## orthorhombic AgCuAl (Fmmm, orthorhombic)
SevenNet-0 (machine-learned potential) results
minimum optical phonon frequency ω_min at the Γ point (imaginary modes negative): 62.17 1/cm